Computed values

Crystal	Space group	Functional	Result
CaTiIr$_2$Si	I$\bar{4}$m2	r²SCAN	volume of the unit cell 179.5 Å³; number of formula units Z 2
SrCaAu2Ga2	P-3m1	HSE	volume of the unit cell 141.6 Å³; number of atoms in the cell 6
β1-Cu3Al	Fm-3m	PET-OMat-S (machine-learned potential)	volume of the unit cell (16 atoms) 198.2 Å³
CuAg$_3$Sn$_2$S$_4$Se$_2$	P1	r²SCAN	volume of the unit cell 291.6 Å³; number of formula units Z 1; volume per atom 24.30 Å³
BaLaCoO4	I4mm	AM05	volume of the unit cell 193.6 Å³; number of formula units Z 2
Au$_2$Cu$_3$	R$\bar{3}$m	DFT-LDA	volume of the unit cell (hexagonal axes, 15 atoms) 212.2 Å³; volume per atom 14.15 Å³
KLiNb$_2$Se$_6$	R32	GGA-PBEsol	volume of the unit cell (hexagonal axes) 708.3 Å³; number of formula units Z 3
Na2AgPO4	Pmn21	HSE	volume of the unit cell (Z = 2) 222.6 Å³